DFT results

Task: estimate the vdW-DF2 result for cubic YTiPtPd (F-43m).
Answer: unit cell volume 322.6 Å³ and number of atoms in the cell 16

Task: estimate the r²SCAN result for monoclinic Ca3Y2P4 (C2/c).
Answer: unit cell volume 911.5 Å³, number of atoms in the cell 36 and volume per atom 25.32 Å³

Q: What does r²SCAN give for LaGa3Al (I4mm)?
A: The conventional cell volume (10 atoms) is 207.0 Å³.

Task: estimate the GGA-PBEsol result for tetragonal V2In (I4/mmm).
Answer: cell volume V (Z = 2) 93.30 Å³

Task: estimate the r²SCAN result for rhombohedral Co2Cr3O8 (R-3m).
Answer: unit cell volume (hexagonal axes) 404.8 Å³, number of formula units Z 3 and volume per atom 10.38 Å³

Task: estimate the GGA-PBEsol result for trigonal Zn6Se5Te (P3m1).
Answer: volume of the conventional unit cell (12 atoms) 279.2 Å³ and volume per atom 23.26 Å³

Task: estimate the r²SCAN result for cubic NaAgO (F-43m).
Answer: unit cell volume 174.9 Å³, number of formula units Z 4 and volume per atom 14.58 Å³

Task: estimate the GGA-PBE result for tetragonal La2CdGeO6 (P4/mmm).
Answer: cell volume 136.0 Å³ and number of atoms in the cell 10